Simulation summary

| Formula | Space group | Theory | Formation energy [eV atom⁻¹] |
|---|---|---|---|
| Ba3Zn9In2 | Immm | DFT-r2SCAN | -0.20 |
| Cu2HgSnTe2Se2 | Fmm2 | AM05 | -0.19 |
| LaPtZn2 | #160 | vdW-DF-C09 | -0.60 |
| CsTl2YI6 | #146 | r2SCAN+rVV10 | -1.26 |
| Zn2SnSiO6 | #146 | SevenNet-l3i5+D3(BJ) (machine-learned potential) | -1.84 |
| Mg3NiRh2Zn3 | #189 | DFT-r2SCAN | -0.30 |
| SrMo2O4 | #2 | DFT-HSE06 | -2.15 |
| CrNb2O6 | #136 | DFT-r2SCAN | -2.74 |